DFT results

Q: What does r²SCAN give for La6SnBi [P4/mmm]?
A: The average atomic basin volume of lanthanum from Bader analysis is 29.1 Å^3, the average atomic basin volume of tin from Bader analysis is 41.4 Å^3 and the average atomic basin volume of bismuth from Bader analysis is 42.6 Å^3.

Q: What does r2SCAN+U give for CrPaTaO6 [C2/c]?
A: The energy above hull (E_hull) is 174 meV/atom, the density is 7.62 g/cm3 and the DFT+SOC formation energy is -3.074 eV per atom.

Q: What does r2SCAN with spin–orbit coupling give for hole carriers in SrCa4Te5 [I4/mmm]?
A: The S (900 K, doping 1e+18 cm⁻³) is 595 uV/K, the S (900 K, doping 1e+19 cm⁻³) is 398 uV/K, the S (900 K, doping 1e+20 cm⁻³) is 208 uV/K and the S (900 K, doping 1e+21 cm⁻³) is 73 uV/K.

Task: estimate the r²SCAN result for Co3CuSb12 [R-3].
Answer: average atomic basin volume of cobalt from Bader analysis 13.8 Å^3, average atomic basin volume of copper from Bader analysis 14.6 Å^3 and average atomic basin volume of antimony from Bader analysis 27.1 Å^3

Q: What does PET-OMAD-S (machine-learned potential) give for Zr3Zn [Pm-3n]?
A: The Hill-averaged shear modulus G_H is 43.29 GPa, the Hill Young's modulus E_H is 113.4 GPa, the second-order elastic constant C11 is 184.8 GPa, the second-order elastic constant C12 is 56.33 GPa, the second-order elastic constant C44 is 33.09 GPa and the Voigt-Reuss-Hill Poisson ratio ν_VRH is 0.309.

Q: What does r²SCAN give for Cr [Im-3m] (no spin)?
A: The calculated energy gap is 0.0 eV.
As measured, Cr (bcc, Im-3m) has a band gap of 0 eV (a metal, no gap).

Q: What does HISS give for CdAg6Al [P-6m2]?
A: The density of electronic states g(E) within roughly 0.2 eV on either side of the Fermi level is 0.266 states/eV per atom.

Q: What does HSE06 give for a random solid solution of CdGe0.875Si0.125As2 [I-42d]?
A: The calculated energy gap is 0.6 eV.

Q: What does r2SCAN+rVV10 give for Ba4AlBi8 [Pmm2]?
A: The centre of gravity of the occupied Bi 6p states with respect to the Fermi energy is -2.25 eV.

Q: What does r2SCAN+U give for Li2CrF6 [P21/c]?
A: The ΔE_f is -2.9 eV per atom.

Task: estimate the r²SCAN result for Rh2PdIn3 [P-3m1].
Answer: spectral width of the hyperbolic regime 0.00 eV and mean ε2 over 800–2500 nm (interband only, no Drude term) 21

Task: estimate the PBEsol result for Ba2SrCu3O6 [C2/m] (+1.6% biaxial strain in the (100) plane).
Answer: lowest optical phonon frequency at Γ (imaginary shown as negative) 101.7 cm^-1

Task: estimate the r²SCAN result for RbLa(NH2)4 [C2/c].
Answer: size of the La NMR quadrupolar coupling C_Q 20.4 MHz and highest NQR transition frequency for La 3.92 MHz

Task: estimate the r2SCAN+rVV10 result for Na2WS4 [I-42m].
Answer: effective mass of holes in the a–b plane 1.1 m₀ and effective mass of holes in the c direction 1.0 m₀

Q: What does PBE0 give for a nearest-neighbor Nb(Zr)–Sr(Zr) pair in baddeleyite (zirconia)?
A: The double acceptor level (2-/-) above E_v is 4.60 eV and the triple acceptor level (3-/2-) above E_v is 5.24 eV.

Q: What does r2SCAN+U give for NpCm2O6 [P-3m1]?
A: The magnetic moment at the Np site is 1.82 μ_B and the μ_Cm is 6.17 μ_B.

Task: estimate the r2SCAN with spin–orbit coupling result for BaNiCrS3 [Cmcm].
Answer: spin-only magnetisation 0.19 T

Task: estimate the r2SCAN+U and HSE06 result for BaSrNi4V4O16 [I-4c2].
Answer: electronic part of the relative permittivity (ε_el) 4.22, RI 2.05, birefringence Δn 0.029, sub-bandgap reflectance 0.119, high-frequency polarizability α_∞ 38.8 Å³ per formula unit and frequency of the highest polar LO mode 915 cm^-1

Task: estimate the r²SCAN result for PrFeSi2 [Cmcm].
Answer: total moment (4f moments not included) 0.00 μB per formula unit

Task: estimate the r2SCAN+U result for PbFePuO5 [C2/c].
Answer: lead electric field gradient (V_zz) 29.6 ×10²¹ V/m², asymmetry parameter η of the Pb EFG tensor 0.39, iron electric field gradient (V_zz) 2.46 ×10²¹ V/m² and asymmetry parameter η of the Fe EFG tensor 0.41

Task: estimate the r2SCAN with spin–orbit coupling result for Tl2SiS3 [P-1].
Answer: magnitude of the valence-band spin splitting 0.00 meV, linear-in-k valence-band spin-splitting parameter 0.00 eV Å, conduction-band spin splitting 0.00 meV and spin-splitting coefficient α_CB 0.00 eV Å

Task: estimate the r²SCAN result for Hf4MnPd [P4/mmm].
Answer: real part of the dielectric constant at a wavelength of 633 nm -1.2 and Im(ε) at 633 nm 22

Task: estimate the r2SCAN+rVV10 result for AgAuSnSe4 [Imma].
Answer: DOS at E_F with SOC 0.28 per eV per atom

Q: What does r²SCAN give for FeNiAl5 [Amm2]?
A: The electron occupation of the 3d subshell per iron atom is 7.3, the centre of gravity of the occupied Fe 3d states with respect to the Fermi energy is -1.52 eV, the electron occupation of the 3d subshell per nickel atom is 8.9, the centre of gravity of the occupied Ni 3d states with respect to the Fermi energy is -2.64 eV, the electron occupation of the 3p subshell per aluminum atom is 2.2 and the centre of gravity of the occupied Al 3p states with respect to the Fermi energy is -4.31 eV.